[r2SCAN+rVV10] triclinic rubidium indium arsenide Rb9In4As7 [#2], temperature: 400: κL along the highest-κ direction at 400 K (r2SCAN, BTE) = 0.35 W/(m·K), isotopically pure average lattice thermal conductivity at 400 K (r2SCAN, BTE) = 0.32 W/(m·K), τ_4ph⁻¹/τ_tot⁻¹ for heat-carrying modes (r2SCAN-BTE, T = 400 K) = 17.1 %, MFP below which phonons contribute 50% of κ_lat at 400 K (r²SCAN, BTE) = 9.5 nm, κph,a (400 K, r2SCAN BTE) = 0.34 W/(m·K), b-axis κl at T = 400 K obtained by solving the BTE with the r²SCAN functional = 0.30 W/(m·K)